DFT results

CaNi₂O₄ [Pnma]
functional: r2SCAN+U
V_zz at the Ca nucleus: -1.59 ×10²¹ V/m²
asymmetry parameter η of the Ca EFG tensor: 0.83
magnitude of e²qQ/h at the Ca site: 1.57 MHz
highest ν_NQR(Ca): 0.312 MHz

Ca₅(BO₃)₃F [Cm]
functional: r2SCAN
V_zz at the F nucleus: 0.84 ×10²¹ V/m²
asymmetry parameter η of the F EFG tensor: 0.42

BaCu₂GeS₄ [I222]
functional: r2SCAN
V_zz at the S nucleus: 12.9 ×10²¹ V/m²
asymmetry parameter η of the S EFG tensor: 0.50
magnitude of e²qQ/h at the S site: 21.6 MHz
highest ν_NQR(S): 11.2 MHz

Rb₂KZnBr₅ [I4/mcm]
functional: r2SCAN+rVV10
V_zz at the Rb nucleus: -3.91 ×10²¹ V/m²
asymmetry parameter η of the Rb EFG tensor: 0.17
magnitude of e²qQ/h at the Rb site: 12.6 MHz
highest ν_NQR(Rb): 6.35 MHz
V_zz at the K nucleus: -0.55 ×10²¹ V/m²
asymmetry parameter η of the K EFG tensor: 0.00